* C12H8Ag3N3O7 (P-1): r2SCAN+rVV10 volume of the unit cell (Z = 2) 715.4 Å³
* Y2PbO (P4/nmm): r2SCAN unit-cell volume (8 atoms) 179.4 Å³
* MnAl (Pm-3m): optB86b-vdW volume of the conventional unit cell (Z = 1) 25.07 Å³
* Cu2PS4 (I-4): r2SCAN unit cell volume (14 atoms) 258.7 Å³
* ordered Mg0.75Zn0.25Te (Pm-3m): PET-OMat-S (machine-learned potential) unit cell volume (8 atoms) 209.2 Å³
* iridium silicide (IrSi3) (P63mc): r2SCAN+D4 unit cell volume (Z = 2) 122.2 Å³
* iridium platinum nickel silicide (IrPtNi2Si5) (Imm2): SevenNet-l3i5 (machine-learned potential) unit cell volume 262.8 Å³, number of atoms in the cell 18
* KSeBiS (Cm): MACE-MPA-0 (machine-learned potential) (remark: doubtful: this method may have relaxed the cell to another structure than the given one) unit cell volume 281.2 Å³, number of formula units Z 2
* ThPtZn (Pnma): r2SCAN volume of the conventional unit cell 250.0 Å³, number of atoms in the cell 12, volume per atom 20.83 Å³
* LaPdAg2 intermetallic (Cmcm): r2SCAN unit cell volume (16 atoms) 345.3 Å³
* strontium iridium phosphide (SrIr2P2) (P3221): r2SCAN unit cell volume (15 atoms) 278.9 Å³, volume per atom 18.59 Å³
* wurtzite MgO (P63mc): PBEsol unit cell volume (Z = 2) 47.33 Å³, volume per atom 11.83 Å³